Calculated properties

[r2SCAN] CoPt4 (space group No. 139): mean Bader basin volume (Co) = 9.7 Å³, mean Bader basin volume (Pt) = 15.7 Å³
[r2SCAN+rVV10] RbHgCl2F (space group No. 11): mean Bader basin volume (Rb) = 25.9 Å³, mean Bader basin volume (Hg) = 21.2 Å³, mean Bader basin volume (Cl) = 30.2 Å³, mean Bader basin volume (F) = 15.9 Å³
[r2SCAN] rocksalt HfC (space group No. 225): mean Bader basin volume (Hf) = 11.1 Å³, mean Bader basin volume (C) = 13.9 Å³
[r2SCAN] NaAc(CN2)2 (space group No. 97): mean Bader basin volume (Na) = 8.9 Å³, mean Bader basin volume (Ac) = 21.9 Å³, mean Bader basin volume (C) = 5.8 Å³, mean Bader basin volume (N) = 16.8 Å³
[r2SCAN+rVV10] Y4Sb2Te (space group No. 122): mean Bader basin volume (Y) = 18.1 Å³, mean Bader basin volume (Sb) = 40.2 Å³, mean Bader basin volume (Te) = 38.6 Å³
[r2SCAN+U] MgFe2(PO4)2 (space group P1): mean Bader basin volume (Mg) = 5.2 Å³, mean Bader basin volume (Fe) = 10.7 Å³, mean Bader basin volume (P) = 2.7 Å³, mean Bader basin volume (O) = 14.6 Å³
[r2SCAN+U] SrAc3Fe4O12 (space group Amm2): mean Bader basin volume (Sr) = 15.9 Å³, mean Bader basin volume (Fe) = 7.1 Å³, mean Bader basin volume (Ac) = 19.7 Å³, mean Bader basin volume (O) = 12.1 Å³
[r2SCAN] Sr2Rh2Zn3 (space group C2/m): mean Bader basin volume (Sr) = 20.2 Å³, mean Bader basin volume (Rh) = 24.9 Å³, mean Bader basin volume (Zn) = 19.1 Å³